Simulation summary

Crystal & Symmetry & Method & Remark & Result \\
\hline
Cs2NaUOF5 & I4mm & HSE & - & calculated band gap 3.65 eV \\
Al5CuY6 & Cmmm & r²SCAN & - & plasma frequency 2.92 eV; rms Fermi velocity 4.19 ×10⁵ m/s; resistivity times mean free path 25.6 ×10⁻¹⁶ Ω m²; lowest plasma frequency 2.77 eV; highest plasma frequency 3.00 eV; resistivity times mean free path along best axis 23.6 ×10⁻¹⁶ Ω m² \\
Pb3CdTe4 & Cmmm & TASK & doubtful: the gap is so narrow that the bands may be inverted & mean electron effective mass 0.18 electron masses \\
perovskite CrHoO3 & - & r²SCAN & - & volume 10.8 Å³ per atom \\